DFT results

[DFT (PBEsol)] BiGaO2 [#12]: volume of the conventional unit cell (8 atoms) = 115.5 Å³, volume per atom = 14.43 Å³
[DFT (r2SCAN)] Ga2CuLi [#225]: volume of the conventional unit cell = 218.9 Å³, number of atoms in the cell = 16